| formula | space group | method | result |
|---|---|---|---|
| chalcopyrite zinc tin diphosphide | I$\bar{4}$2d | r2SCAN meta-GGA | highest phonon at Γ with LO-TO splitting 360 cm⁻¹ |
| CaAg2Ga6 | Immm | r2SCAN meta-GGA | calculated band gap 0.00 eV |
| Tl$_{2}$Pb$_{3}$ZrSe$_{6}$ | C2/m | r²SCAN+rVV10 | nearest neighbours (Zr–Se) 2.73 Å; nearest neighbours (Pb–Se) 2.92 Å; nearest neighbours (Tl–Se) 3.13 Å |
| BaCd$_{2}$Zn$_{2}$Se$_{5}$ | P$\bar{4}$m2 | HSE06 hybrid DFT | calculated band gap 2.21 eV |